DFT results

We ran DFT-r2SCAN on BaAg2ZnGa in Imm2 and found that its energy above hull is 67 meV/atom, its cohesive energy is 2.66 eV/atom, its states at Fermi level is 0.49 per eV per atom, its unenhanced Sommerfeld coefficient is 5.80 mJ/(mol K²) and its density is 6.94 g/cm³.
When ordered TiNi2Ga0.5Al0.5 in P-3m1 is calculated with DFT-r2SCAN, the energy above hull is 53 meV/atom, the cohesive energy is 4.84 eV/atom, the states at Fermi level is 0.66 per eV per atom, the unenhanced Sommerfeld coefficient is 6.24 mJ/(mol K²) and the density is 6.80 g/cm³.
When Ag3Bi3InS8 in R-3m is calculated with DFT-r2SCAN, the energy above hull is 33 meV/atom, the cohesive energy is 3.13 eV/atom, the states at Fermi level is 0.28 per eV per atom, the unenhanced Sommerfeld coefficient is 9.9 mJ/(mol K²), the density is 6.45 g/cm³ and the formation energy with spin-orbit coupling is -0.303 eV/atom.
We ran r2SCAN+rVV10 on Ba3Tl4Sb4 in Immm and found that its energy above hull is 5 meV/atom, its cohesive energy is 3.18 eV/atom, its states at Fermi level is 0.18 per eV per atom, its unenhanced Sommerfeld coefficient is 4.6 mJ/(mol K²), its density is 7.47 g/cm³ and its formation energy with spin-orbit coupling is -0.703 eV/atom.
When La2Mg4PtAg in Amm2 is calculated with DFT-r2SCAN, the energy above hull is 5 meV/atom, the cohesive energy is 3.40 eV/atom, the states at Fermi level is 0.50 per eV per atom, the unenhanced Sommerfeld coefficient is 9.52 mJ/(mol K²), the density is 5.77 g/cm³ and the formation energy with spin-orbit coupling is -0.483 eV/atom.
When Sc6Ti7Ni16 in Fm-3m is calculated with DFT-r2SCAN, the energy above hull is 0.0 meV/atom, the cohesive energy is 4.99 eV/atom, the states at Fermi level is 0.35 per eV per atom, the unenhanced Sommerfeld coefficient is 24.4 mJ/(mol K²) and the density is 6.25 g/cm³.
We ran DFT-r2SCAN on Mn3Co5 in Cmmm and found that its energy above hull is 18 meV/atom, its cohesive energy is 4.31 eV/atom, its states at Fermi level is 0.41 per eV per atom, its unenhanced Sommerfeld coefficient is 7.76 mJ/(mol K²) and its density is 8.22 g/cm³.
We ran DFT-r2SCAN on FeTi6S12 in C2/m and found that its energy above hull is 0.0 meV/atom, its cohesive energy is 5.04 eV/atom, its states at Fermi level is 0.27 per eV per atom, its unenhanced Sommerfeld coefficient is 12.0 mJ/(mol K²) and its density is 3.43 g/cm³.